Calculated properties

At the HSE06 hybrid DFT level, fergusonite lanthanum orthoniobate(110) (La termination above O, from the bulk band edges) shows a surface ionization potential (IP) of 6.0 eV.
At the r2SCAN meta-GGA level, Na2UHfN4 in P2/m shows an electric field gradient (EFG) Vzz at uranium nuclei of 66.2 ×10²¹ V/m², a (Vxx − Vyy)/Vzz at the U site of 0.38, an electric field gradient (EFG) Vzz at hafnium nuclei of 18.3 ×10²¹ V/m², a (Vxx − Vyy)/Vzz at the Hf site of 0.72, an absolute value of eQV_zz/h at the hafnium nucleus of 1495 MHz and a position of the highest-frequency peak in the hafnium NQR spectrum of 303 MHz.
According to r2SCAN+rVV10, CuIn2AsTe2 in #44 has a bulk elastic modulus of 51 GPa.
According to r2SCAN meta-GGA, Sc3ZrSi8 in #25 has a DOS at the Fermi level of 0.30 per eV per atom.
At the r2SCAN meta-GGA level, SrIrPdGaSn in #129 shows a cell volume per atom of 21 Å^3/atom.
According to HSE06 hybrid DFT, a Zr substitutional on Er in Er2MgSe4 spinel (remark: further charges may be stable; 4f levels left out) has an ε(+1/0) − Ev of 1.87 eV and an Ec − ε(+1/0) of 0.31 eV.
At the r2SCAN meta-GGA level, SrNiPt2Ga4 in #166 shows an absolute value of eQV_zz/h at the nickel nucleus of 2.12 MHz and a position of the highest-frequency peak in the nickel NQR spectrum of 1.06 MHz.
According to PBEsol+DMFT, CoPt3 in #59 has a maximum dynamically screened moment of a d shell in the paramagnetic state of 1.501 μ_B, a maximum short-time (τ = 0) d-shell moment of 1.872 μ_B and a quasi-particle mass in units of the bare band mass of 2.379.
According to M06-HF, Cs2YbCl4 in #139 (at 1.5 gigapascals) (remark: 4f levels left out) has a calculated Eg of 10.9 eV.
According to HSE06 hybrid DFT, ZrRhGa in #187 has a lowest ω_opt(Γ) (< 0 if imaginary) of 99.13 cm^-1.
According to r2SCAN meta-GGA, CaAuP in P63/mmc (wavelength: 827, thickness: 10) (remark: only rough, in a semimetal) has a median-to-maximum ratio of the plasma frequencies along the three principal axes of 1.
At the r2SCAN+rVV10 and r2SCAN level, Na4SnSe4 in #114 shows an electron–LO-phonon coupling constant αe of 1.31, an electron polaron binding energy of 33 meV, an electron polaron mass of 0.36 m₀, a hole–LO-phonon Fröhlich coupling αh of 2.46, an Eb (hole polaron) of 62 meV and a polaron-renormalized hole effective mass of 1.6 m₀.